1. Ti2CH (R-3m): PBEsol, Reuss's bound at 300 K PBEsol Reuss bulk modulus K_R at 300 K 158 GPa
2. Ta2ReSe6 (Cm): DFT (PBE) maximum local magnetic moment 0.24 Bohr magnetons, μ_0M 0.00 T, abs((N_↑ − N_↓)/(N_↑ + N_↓)) at E_F 0.0 %, energy advantage of parallel spin alignment over the best alternative arrangement -4 meV per magnetic atom